{"compound": "BaLaCu4", "space_group": "P6/mmm", "method": "r2SCAN", "conventional cell volume (6 atoms) [Å³]": 135.2}